DFT-r2SCAN predicts that UCo3 (R-3m, rhombohedral) (remark: with spin-orbit coupling) has a decomposition energy (negative if stable) of 39 meV atom⁻¹.
r2SCAN+U gives V(PO4)(OH) (C2/c, monoclinic) a conduction-band effective mass of 2.40 m₀.
r2SCAN+rVV10 gives Na(110) on AlN(10−10) (wurtzite structure) (remark: this method failed its lab check) a work of separation of 0.97 J m-2, an effective work of adhesion min(W_sep, 2γ_metal) of 0.53 J m-2 and a Young–Dupré contact angle of 0 degrees.
DFT-HSE06 predicts that Cs2Mn(AsO4)(CO3) (P21/m) has a calculated energy gap of 3.52 eV.
PBEsol+DMFT predicts that HfMoO4 (I4_1/amd, tetragonal) has a largest local d moment surviving at long times in the paramagnet of 1.892 Bohr magnetons and a largest unscreened (instantaneous) d-shell local moment of 2.211 Bohr magnetons.
DFT-r2SCAN gives YCo2Zn4 (I4/mmm, tetragonal) a 4d-projected local density of states at the Fermi level per eV per yttrium atom of 0.49, a 3d-projected local density of states at the Fermi level per eV per cobalt atom of 0.67 and a 3d-projected local density of states at the Fermi level per eV per zinc atom of 0.011.
r2SCAN with spin–orbit coupling predicts that D024 ZrPt3 (P63/mmc) (remark: The undoped crystal's own electrons and holes change the coefficient by 10 μV/K or more up to 10²⁰ per cm³ at 300 K, up to 10²¹ at 600 K and up to 10²¹ at 900 K, and the second set's often at heavier doping and lower temperature too. Those values, of which some even have their sign reversed, hang on the overlap, and on giving electrons and holes the same relaxation time. HSE06 gives these bands no gap) has a thermoelectric power of the undoped crystal parallel to the a axis at 300 K of 6 μV K⁻¹, a thermoelectric power of the undoped crystal parallel to the a axis at 600 K of 16 μV K⁻¹, a thermoelectric power of the undoped crystal parallel to the a axis at 900 K of 31 μV K⁻¹, a S_c (undoped, 300 K) of -15 μV K⁻¹, a S_c (undoped, 600 K) of -28 μV K⁻¹ and a S_c (undoped, 900 K) of -31 μV K⁻¹.
MACE-MPA-0 (machine-learned potential) predicts that Ni5AuSn2 (Amm2, orthorhombic) has a frequency of the lowest Γ-point optical mode (negative values denote imaginary frequencies) of 58.65 cm⁻¹.
r2SCAN+rVV10 gives BaAg2SbAs (P4/nmm, tetragonal) a CIELAB lightness of 62, a colour parameter a* of -2, a CIE b* of -10 and a C* value in CIELAB color space of 10.
HSE06 with spin–orbit coupling predicts that free holes in wurtzite cadmium(II) selenide (P6_3mc, hexagonal) has a Seebeck coefficient at 300 K and a carrier concentration of 1e+18 cm⁻³ of 506 μV K⁻¹, a Seebeck coefficient at 300 K and a carrier concentration of 1e+19 cm⁻³ of 312 μV K⁻¹, a Seebeck coefficient at 300 K and a carrier concentration of 1e+20 cm⁻³ of 138 μV K⁻¹ and a Seebeck coefficient at 300 K and a carrier concentration of 1e+21 cm⁻³ of 40 μV K⁻¹.
r2SCAN+rVV10 predicts that Al2SiTe (P-3m1, trigonal) has an E_form of -0.16 eV/atom.
DFT-r2SCAN predicts that Ba3Pb2(BO3)3Cl (C2221) has a C44 of 28.4 GPa, a C55 of 31.7 GPa and a C66 of 23.5 GPa.
DFT-r2SCAN predicts that PmBN2 (R-3c, rhombohedral) has a shortest B–N bond length of 1.46 Å and a shortest Pm–N bond length of 2.49 Å.
r2SCAN+rVV10 gives the (001) surface of La5InSe4 (I4/m) a specific surface energy of 0.74 J m-2.
DFT-r2SCAN gives Y5O4(TeO3)2Cl3 (C2/m, monoclinic) a mean atomic volume of 16.8 Å³/atom.
DFT-r2SCAN predicts that FeCrN2 (I-42d, tetragonal) has an intensity reflection coefficient at 450 nm of 40 %, an intensity reflection coefficient at 550 nm of 40 %, an intensity reflection coefficient at 633 nm of 39 % and an intensity reflection coefficient at 650 nm of 38 %.
r2SCAN with HSE06 band edges predicts that Cr on Sc's site in ScAlCO (P63mc) (in the growth that favours it most) (remark: further charges may be stable) has an energy of defect formation with the Fermi level at the gap centre of 1.00 eV.
DFT-PBEsol gives the (010) face of CuPbAsO4 (P-1, triclinic) (11.4 Å film) a conduction band minimum below the vacuum level of 3.65 eV.
r2SCAN with spin–orbit coupling predicts that K2BaBr6 (P-1, triclinic) has an energy separation of the spin-split valence bands of 0.00 meV, a k-linear spin-splitting coefficient of the valence band of 0.00 eV Å, a conduction band spin-splitting energy of 0.00 meV and a spin-splitting coefficient α for conduction electrons of 0.00 eV Å.
DFT-r2SCAN predicts that CrZr31O15N33 (P1, triclinic) has a mass per unit volume of 5.72 g cm⁻³, a decomposition energy (negative if stable) of 31 meV atom⁻¹ and an E_coh of 7.05 eV/atom.
DFT-r2SCAN gives CuZn3W4O16 (P2) an upper-bound estimate of the polarization reversal barrier E_b of 116 meV atom⁻¹, a polar double-well depth (upper bound) of 116 meV atom⁻¹ and a total-energy difference E(nonpolar reference) − E(polar) of 116 meV atom⁻¹.
DFT (LDA) predicts that YAu3P (I4mm, tetragonal) has a mean atomic volume of 18.7 Å³/atom.
DSH predicts that strontium tellurate (SrTeO4) (I4_1/a, tetragonal) has a calculated largest E_g near the Fermi energy of 6.259 eV and a calculated HOMO-LUMO gap of 6.259 eV.
r2SCAN+U gives Ni6(P3O10)(P2O7)2 (P2_1/m, monoclinic) a mean atomic volume of 11.2 Å³/atom.